We ran vdW-DF-C09 on Cu2S (copper(I) sulfide) (C2/m) (remark: doubtful: it relaxed to a cell whose proportions differ from the given one's by over 8%) and found that its cell volume V is 167.4 Å³, its number of atoms in the cell is 12 and its volume per atom is 13.95 Å³.